Calculations on Zn4SeS3 (Pmn21) with r²SCAN yield a magnetic moment of 0.00 μB/formula unit. Calculations on 6H hexagonal perovskite cesium nickel fluoride with r2SCAN+U yield a magnetic moment of 0.67 μB/formula unit. With r2SCAN+rVV10, we obtain for breithauptite (nickel antimonide) (P63/mmc) a magnetic moment of 0.00 μB/formula unit. With r²SCAN, we obtain for Hf4Sn3B4 (P-6m2) a magnetic moment of 0.00 μB/formula unit.